Computed values

We ran r2SCAN+rVV10 on Ir-193 Mossbauer data on BaF12Ir2 in P-1 and found that its Ir Mössbauer isomer shift with respect to iridium metal is -0.42 mm/s.

We ran r²SCAN on Ba(ClO4)2·3H2O in P63/m and found that its rigidity modulus is 10.3 GPa, its Young modulus is 27.6 GPa, its Poisson coefficient is 0.33, its density is 2.94 g/cc, its bulk modulus of elasticity is 27.5 GPa and its elastic anisotropy (universal index) is 1.7. Experimentally, it has a density of 2.87 g/cm³.

We ran r²SCAN on a chemically disordered alloy of Mg0.357Zn0.643V2O6 in C2/m and found that its mixing enthalpy is 0.3 meV atom⁻¹, its regular-solution coefficient of the mixing energy is 0.012 eV per shared site, its density is 4.11 g/cc and its volume expansion relative to Vegard's rule is 0.0 %.

We ran PET-OMAD-S (machine-learned potential) on PtTa in Pmma and found that its compression modulus is 253 GPa.

When Pmmn Ag3Sn(001) on R-3m CuAlO2(01-12) is calculated with r2SCAN+rVV10 (remark: this method failed a lab check: work of separation), the work of separation is 0.771 J/m^2.

When ZnHf4N3 in P63/mmc is calculated with r²SCAN, the imaginary part of the interband dielectric function at 0.5 eV is 54, the imaginary part of the interband dielectric function at 0.75 eV is 55, the imaginary part of the interband dielectric function at 1 eV is 54, the imaginary part of the interband dielectric function at 1.25 eV is 42, the imaginary part of the interband dielectric function at 1.5 eV is 28 and the imaginary part of the interband dielectric function at 2 eV is 18.

When AlCa2La in P4mm is calculated with r²SCAN, the mean Bader effective charge QB of Ca is 0.93 e, the mean Bader effective charge QB of La is 0.05 e and the mean Bader effective charge QB of Al is -1.90 e.

We ran vdW-DF2 on TaMoCN in P3m1 (P3m1 order with 12% unlike pairs) and found that its electronic density of states near the Fermi level (within about 0.4 eV) is 0.345 states/eV per atom.

When the (010) surface of CdZnS2 in Cm (7.9 Å film) is calculated with PBEsol+D3, the surface electron affinity (EA) is 3.88 eV.

When CoCsF3 in C2/m is calculated with r2SCAN+U, the 44 component of the elastic stiffness tensor in Voigt notation is 18.9 GPa, the 55 component of the elastic stiffness tensor in Voigt notation is 19.3 GPa, the 66 component of the elastic stiffness tensor in Voigt notation is 21.6 GPa, the 15 component of the elastic stiffness tensor in Voigt notation is -0.9 GPa, the 25 component of the elastic stiffness tensor in Voigt notation is 0.4 GPa and the 35 component of the elastic stiffness tensor in Voigt notation is 0.3 GPa.

When As2LaLi3(0001) in P-3m1 (top layer a half-occupied layer of Li, then Li and As, from the bulk band edges) is calculated with r²SCAN, the surface electron affinity (EA) is 2.43 eV.

We ran r²SCAN on Al2V3W3 in R32 and found that its net magnetization is 0.086 T and its DOS spin polarization at EF is -38 %.

When Ag2Ga6In in C2/m is calculated with r²SCAN, the average volume of silver atoms by Bader partitioning is 20.2 Å³, the average volume of indium atoms by Bader partitioning is 22.2 Å³ and the average volume of gallium atoms by Bader partitioning is 18.5 Å³.

When AlInO3 in Pnma is calculated with r²SCAN, the energy separation ΔE to the next valence band is 0.00 eV.

When ScNiCuSn in F-43m is calculated with r²SCAN, the imaginary part of the interband dielectric function at 3 eV is 14 and the imaginary part of the interband dielectric function at 5 eV is 11.

When BaCa2AgF8 in P-1 is calculated with r²SCAN, the formation energy relative to the convex hull is 68 meV atom⁻¹, the cohesive energy (E_coh) is 4.78 eV/atom and the density is 4.34 g/cc.

When AgCrNi2 in P4/mmm (at 10 GPa) is calculated with N12, the wavenumber of the lowest-lying optical phonon at the Brillouin zone centre (negative if imaginary) is 111.1 cm⁻¹.

We ran r2SCAN+rVV10 on Pd(001) bonded to LiF(110) (remark: this method failed a lab check: a work of adhesion's change between two substrates) and found that its work of separation is 0.66 J/m^2, its effective work of adhesion min(W_sep, 2γ_metal) is 0.66 J/m^2 and its wetting angle θ is 133 deg.

We ran r2SCAN+U on CrF5Ga in C2/c and found that its ΔEf is -2.79 eV/atom.

We ran r²SCAN on GdO3Y in Pnma (remark: has imaginary modes; without LO-TO splitting) and found that its top zone-centre optical mode is 635 cm⁻¹.

We ran r²SCAN on the (10-11) surface of LiVS2 in P-3m1 (ending in Li over S) and found that its electron work function is 3.53 eV.

When Ag2Au5Mg in I4/mmm is calculated with r²SCAN, the electronic density of states near the Fermi level (within about 0.2 eV) is 0.276 states/eV per atom.

We ran r2SCAN+rVV10 on C16H12Mn3N2O16 in P-1 and found that its 11 component of the elastic stiffness tensor in Voigt notation is 60.0 GPa, its 12 component of the elastic stiffness tensor in Voigt notation is 11.6 GPa, its 13 component of the elastic stiffness tensor in Voigt notation is 13.5 GPa, its 22 component of the elastic stiffness tensor in Voigt notation is 68.4 GPa, its 23 component of the elastic stiffness tensor in Voigt notation is 39.5 GPa and its 33 component of the elastic stiffness tensor in Voigt notation is 107 GPa.

When FePW in P2_1/m is calculated with r²SCAN, the magnetic moment per atom is 0.02 μB per atom.